lithium manganese fluoride (LiMnF₄) (space group P2/c)
functional: r²SCAN+rVV10
total spin moment: 0.00 μB per formula unit

Cr3TeI3Br4 (space group P3m1)
functional: r²SCAN+rVV10
remark: the magnetic order is undecided
total spin moment: 0.00 μB per formula unit

Sc-Zr compound ScZr (space group P6̄m2)
functional: r2SCAN
total spin moment: 0.29 μB per formula unit

Y3NiO6 (space group Cmc21)
functional: r2SCAN
total spin moment: 3.0 μB per formula unit